Calculated properties

When orthorhombic LaFeO3(100) with a cubic TiIr3(110) overlayer is calculated with r2SCAN+rVV10 (remark: this method failed a lab check: work of separation), the work of separation is 2.50 J/m².